First-principles data

1. WNi4Al3 (space group I4/mmm): PBEsol+DMFT electronic specific-heat coefficient γ 11.680 mJ/(mol K²)
2. cubic perovskite BaRuO3 (space group Pm-3m): r²SCAN Cv (T = 50 K) 17.5 J/(mol K), Cv (T = 100 K) 50.5 J/(mol K), Cv (T = 200 K) 89.0 J/(mol K), Cv (T = 298 K) 105.0 J/(mol K), Cv (T = 600 K) 119.0 J/(mol K), Cv (T = 1000 K) 122.5 J/(mol K)
3. MnAsSe (space group Pmn21): r²SCAN E above hull 168 meV per atom, cohesive energy (E_coh) 3.33 eV atom⁻¹, N(E_F) 0.32 per eV per atom, bare Sommerfeld coefficient 2.25 mJ/(mol K²), mass density 5.63 g cm⁻³
4. orthorhombic BaPd₂Pt₂Ag (space group Imm2): PBEsol+DMFT electronic specific-heat coefficient γ 5.814 mJ/(mol K²)